Computed values

Ba5Te4I (space group Immm) by r2SCAN+rVV10 -> width of hyperbolic range 0.00 eV, mean interband ε2 from 800 to 2500 nm 0.18
Tl2CmP2S7 (space group C2/m, #12) by r2SCAN+rVV10 -> mean electron mass 1.20 electron masses
NbCo2Cu (space group Fm-3m, #225) by SCAN -> density of states within about 0.2 eV of the Fermi level 0.326 states/eV per atom, mean Fermi velocity 3.253 10⁵ m/s
ordered Mg0.5Zn0.5TiPt2 (space group R-3m, #166) by DFT (r2SCAN) -> states at the Fermi level 0.63 per eV per atom
Ba8PbGeP2 (space group P4/mmm, #123), m/n superlattice, m = 1, n = 1 by HSEsol -> theoretical band gap 0.0 eV
amorphous Fe50Cr35B15 by DFT (r2SCAN) (remark: a learned potential made the glass) -> density 7.00 g/cm³
Mn4SiO4(TeO3)Br2 (space group P21/m) by r2SCAN+U+rVV10 -> elastic constant (C11) 161 GPa, elastic constant (C12) 69.3 GPa, elastic constant (C13) 48.7 GPa, elastic constant (C22) 111 GPa, elastic constant (C23) 51.6 GPa, elastic constant (C33) 62.2 GPa
La3FeSn3 (space group C2/m) by DFT (r2SCAN) (remark: metallic, and in good metals electrons carry most of the heat) -> bulk over shear modulus 1.71, longitudinal sound speed 3.99 km/s, transverse sound speed 2.29 km/s, mean sound speed 2.54 km/s, Debye temperature 246 K, minimum lattice thermal conductivity 0.50 W/(m K)
Mg4RuIrGe2 (space group P-6m2, #187) by DFT (r2SCAN) -> electron phonon coupling lambda 0.58, three lowest branches share of lambda 43 %, superconducting temperature 1.9 K, superconducting temperature anisotropic 3.4 K, superconducting temperature by McMillan's formula 2.1 K, superconducting temperature by Allen and Dynes formula 2.2 K
Tb2MnGa6 (space group Fm-3m) by DFT (r2SCAN) -> field gradient Vzz (Tb) 0.00 ×10²¹ V/m², field gradient Vzz (Mn) 0.00 ×10²¹ V/m², field gradient Vzz (Ga) -1.37 ×10²¹ V/m², field gradient's asymmetry (Ga) 0.00, quadrupole coupling size (Ga) 5.65 MHz, highest NQR line (Ga) 2.83 MHz
Nb2Zn2Al (space group Cmmm, #65) by DFT (r2SCAN) -> absorption of a small sphere in water (400 to 700 nm) 14 μm²/μm³, absorption of a small sphere in water (700 to 1350 nm) 4.8 μm²/μm³
ScZn2 (space group P63/mmc) by DFT (r2SCAN) -> plasma frequency 3.23 eV, rms Fermi velocity 2.90 ×10⁵ m/s, resistivity times mean free path 14.8 ×10⁻¹⁶ Ω m², lowest plasma frequency 2.79 eV, highest plasma frequency 3.43 eV, resistivity times mean free path along best axis 13.7 ×10⁻¹⁶ Ω m²
ordered Ba0.5Ca0.5Mg2Bi2 (space group Cmme, #67) by DFT (r2SCAN) -> volume 31 Å³ per atom
ScAlCO (space group R-3m, #166) by DFT (r2SCAN) -> bulk modulus 185 GPa
BeHg3TeS3 (space group Amm2, #38) by r2SCAN50 (remark: doubtful: it includes the strain energy of another functional's geometry) -> energy of mixing from BeHg3Te4 and BeHg3S4 in the Amm2 structure -12.51 meV/atom
BiMg2O4 (space group C2/m, #12) by DFT (r2SCAN) -> mean Bader charge (Bi) 2.21 e, mean Bader charge (Mg) 1.75 e, mean Bader charge (O) -1.42 e
Ta2V5 (space group I4/mmm, #139), in the unit cell of Ta2Nb5 by DFT (r2SCAN) -> lowest optical phonon at the zone centre (negative if imaginary) 18.43 cm⁻¹
Sr6HfO8 (space group Fm-3m, #225), neutral Vac_Sr defect, Sr-rich regime by DFT (r2SCAN) -> unrelaxed formation energy 9.34 eV, change of net moment 2 μB
Ti5Nb2Mo2 (space group C2/m, #12) by DFT (r2SCAN) -> reflectance (450 nm) 54 %, reflectance (550 nm) 55 %, reflectance (633 nm) 59 %, reflectance (650 nm) 60 %
La2Mg3Sn4 (space group Cmce, #64) by DFT (r2SCAN) -> volume 27 Å³ per atom
MnNi14As (space group P4/mmm, #123) by DFT (r2SCAN) -> plasma frequency 3.85 eV, rms Fermi velocity 2.29 ×10⁵ m/s, resistivity times mean free path 10.9 ×10⁻¹⁶ Ω m², lowest plasma frequency 3.80 eV, highest plasma frequency 3.87 eV, resistivity times mean free path along best axis 10.6 ×10⁻¹⁶ Ω m²
Ba3TiSe5 (space group I4/mcm, #140), in the unit cell of Ba3SiSe5 by DFT-PBEsol -> lowest optical phonon at the zone centre (negative if imaginary) 42.80 cm⁻¹
Ra3Al2Ge2 (space group Immm, #71) by DFT (r2SCAN) -> energy of formation -0.4 eV per atom
AlSb(111)B (F-43m)/Bi2Te3(0001) (R-3m) junction by r2SCAN+rVV10 -> work of separation 0.35 J/m², shortest distance across 2.70 Å